{"compound": "PbNb2CF2", "space_group": "P-3m1", "method": "r²SCAN+rVV10", "magnetic moment [μB per formula unit]": 0.00}
{"compound": "NbSe3Br", "space_group": "P-1", "method": "r²SCAN+rVV10", "total spin moment per formula unit [μB]": 0.00}
{"compound": "hexagonal lead germanate", "space_group": "No. 174", "method": "DFT (r2SCAN)", "magnetic moment per formula unit [μB]": 0.00}
{"compound": "YbAu2", "space_group": "I4/mmm", "method": "DFT (r2SCAN)", "total magnetic moment per formula unit [μB]": 0.00}